First-principles data

We ran r²SCAN with HSE06 band edges on F_O in CsTaB2O6 [Pmn2_1] (site 2a at 0 0.04 0.38) (remark: further charges may be stable) and found that its transition level above valence band (+1/0) is 4.32 eV and its transition level below conduction band (+1/0) is 0.62 eV.

We ran r²SCAN with HSE06 band edges on C on N's site in Hf3O3N2 [Cm] (site 2a at 0.56 0 0.36) (remark: further charges may be stable) and found that its transition level above valence band (+3/0) is 1.38 eV, its transition level below conduction band (+3/0) is 3.17 eV, its transition level above valence band (0/-1) is 1.52 eV and its transition level below conduction band (0/-1) is 3.03 eV.

When N_O in ordered In0.5Ga1.5O3 [P-1] (site 2i at 0.46 0.35 0.93) is calculated with DFT-HSE06, the transition level above valence band (+1/0) is 0.99 eV, the transition level below conduction band (+1/0) is 2.77 eV, the transition level above valence band (0/-1) is 1.76 eV and the transition level below conduction band (0/-1) is 2.00 eV.

When F_O in BaHfSi3O9 [P-6c2] (site 12l at 0.09 0.41 0.12) is calculated with r²SCAN with HSE06 band edges, the transition level above valence band (+1/-1) is 5.18 eV and the transition level below conduction band (+1/-1) is 1.29 eV.

When Na_Sr in strontium magnesium hydride Sr2MgH6 [P-3m1] is calculated with DD-RSH-CAM, the transition level above valence band (+1/-1) is 1.83 eV and the transition level below conduction band (+1/-1) is 2.73 eV.

We ran r²SCAN+rVV10 with HSE06 band edges on Vac_Te in barium tin telluride Ba5SnTe6 [C2/m] (site 4i at 0.26 0 0.74) (remark: further charges may be stable) and found that its transition level above valence band (+2/+1) is 1.50 eV, its transition level below conduction band (+2/+1) is 0.80 eV, its transition level above valence band (+1/0) is 1.82 eV and its transition level below conduction band (+1/0) is 0.47 eV.

When interstitial O in ZnWO4 [P2/c] is calculated with r²SCAN with HSE06 band edges (remark: further charges may be stable), the transition level above valence band (+1/0) is 1.40 eV, the transition level below conduction band (+1/0) is 2.99 eV, the transition level above valence band (0/-2) is 3.19 eV and the transition level below conduction band (0/-2) is 1.19 eV.

We ran DD-RSH-CAM on O vacancy in HfSiO4 [I41/amd] and found that its transition level above valence band (+2/+1) is 4.08 eV, its transition level below conduction band (+2/+1) is 4.83 eV, its transition level above valence band (+1/0) is 4.27 eV and its transition level below conduction band (+1/0) is 4.65 eV.

We ran DD-RSH-CAM on C_Bi in strontium zinc bismuth phosphide Sr2ZnBiP [P2_1/m] and found that its transition level above valence band (0/-1) is 0.00 eV and its transition level below conduction band (0/-1) is 0.92 eV.

When W_Pa in potassium protactinium tin sulfide K3PaSn2S6 [C2/m] is calculated with r²SCAN+rVV10 with HSE06 band edges, the transition level above valence band (+1/0) is 0.84 eV, the transition level below conduction band (+1/0) is 1.22 eV, the transition level above valence band (0/-1) is 1.08 eV, the transition level below conduction band (0/-1) is 0.98 eV, the transition level above valence band (-1/-2) is 1.33 eV and the transition level below conduction band (-1/-2) is 0.73 eV.

We ran r²SCAN with HSE06 band edges on C_O in bismuth trioxide (Bi2O3) [P2_1/c] (site 4e at 0.22 0.05 0.34) (remark: further charges may be stable) and found that its transition level above valence band (+4/-2) is 2.11 eV and its transition level below conduction band (+4/-2) is 1.23 eV.

We ran r²SCAN with HSE06 band edges on Cu_Mg in magnesium selenite (MgSeO3) [Pnma] and found that its transition level above valence band (+1/0) is 0.57 eV, its transition level below conduction band (+1/0) is 5.04 eV, its transition level above valence band (0/-1) is 2.76 eV and its transition level below conduction band (0/-1) is 2.85 eV.

When Vac_B in boron thiophosphate (BPS4) [I222] is calculated with DFT-HSE06, the transition level above valence band (+1/0) is 0.75 eV, the transition level below conduction band (+1/0) is 2.34 eV, the transition level above valence band (0/-1) is 0.91 eV and the transition level below conduction band (0/-1) is 2.18 eV.

When Cu_i in copper selenophosphate (Cu3PSe4) [I-42m] is calculated with r²SCAN with HSE06 band edges (remark: further charges may be stable), the transition level above valence band (+1/-1) is 0.82 eV and the transition level below conduction band (+1/-1) is 0.13 eV.

We ran r²SCAN+rVV10 with HSE06 band edges on interstitial H in Na3SmBr6 [R-3] (remark: 4f levels left out) and found that its transition level above valence band (+1/-1) is 3.22 eV and its transition level below conduction band (+1/-1) is 2.36 eV.

We ran DFT-HSE06 on H_i in aluminium selenide (Al2Se3) [Cc] and found that its transition level above valence band (+1/-1) is 1.56 eV and its transition level below conduction band (+1/-1) is 1.41 eV.